First-principles data

## KAs4O6Br (P6/mmm)
PBEsol results
unit cell volume (Z = 1): 216.2 Å³

## C6H28N6S6Si2 (P-1)
r2SCAN results
cell volume: 999.7 Å³
number of atoms in the cell: 96
volume per atom: 10.41 Å³

## Sr2Ag3ZnGa4 (P-4m2)
r2SCAN results
cell volume (10 atoms): 214.8 Å³

## GdCoC2 (Amm2)
r2SCAN results
volume of the unit cell (Z = 2): 97.92 Å³

## β-KrF2
rVV10 results
unit cell volume (Z = 2): 117.4 Å³
volume per atom: 19.57 Å³

## Au2Hf2O5 (Pmn21)
r2SCAN results
cell volume V: 1012 Å³
number of formula units Z: 8
volume per atom: 14.06 Å³

## RuMo2Se4 (P-1)
r2SCAN results
unit cell volume (Z = 2): 304.6 Å³

## Mg2AsI6Br (C2/m)
HSE06 results
unit cell volume: 1581 Å³
number of formula units Z: 4
volume per atom: 39.52 Å³

## NiRh3Ga4 (Fmmm)
r2SCAN results
conventional cell volume: 423.4 Å³
number of formula units Z: 4

## La4ScMg5 (P4/mmm)
r2SCAN results
volume of the unit cell (Z = 1): 297.8 Å³
volume per atom: 29.78 Å³

## Heusler Ru2MnSi
vdW-DF2 results
volume of the conventional unit cell (16 atoms): 220.3 Å³

## DyTl (Pm-3m)
r2SCAN results
unit cell volume (Z = 1): 53.50 Å³

## InGa4P4Sb (R3m)
r2SCAN results
unit cell volume (hexagonal axes): 688.3 Å³
number of formula units Z: 3

## La4S2TeSeH4 (C2/m)
PET-OMat-S (machine-learned potential) results
cell volume V: 472.1 Å³
number of atoms in the cell: 24

## AgCd2NbF6 (R-3)
vdW-DF3-opt2 results
unit cell volume (hexagonal axes, Z = 3): 468.3 Å³
volume per atom: 15.61 Å³

## Cs2PtF6 (P-3m1)
PET-MAD-S 1.6 (machine-learned potential) results
unit cell volume (9 atoms): 168.3 Å³
volume per atom: 18.70 Å³

## Zr7P6Te2 (P-3m1)
r2SCAN+rVV10 results
unit cell volume (Z = 1): 308.7 Å³

## Mg3Cu5As4 (Pm)
PBE results
unit cell volume: 199.6 Å³
number of atoms in the cell: 12

## K2LiReO4 (I-4)
r2SCAN results
unit cell volume (Z = 2): 249.1 Å³

## Sn2O3 (R-3)
r2SCAN+rVV10 results
volume of the unit cell (hexagonal axes, 30 atoms): 503.8 Å³

## Ba2BiAlSeS4 (Pnma)
r2SCAN+rVV10 results
conventional cell volume (36 atoms): 991.8 Å³
volume per atom: 27.55 Å³

## SrCuSi (P63/mmc)
BEEF-vdW results
unit-cell volume: 139.4 Å³
number of formula units Z: 2
volume per atom: 23.24 Å³

## HgIn (I41md)
r2SCAN results
volume of the unit cell (8 atoms): 208.7 Å³

## SnGe3 (P3m1)
PBE results
cell volume V: 215.9 Å³
number of formula units Z: 2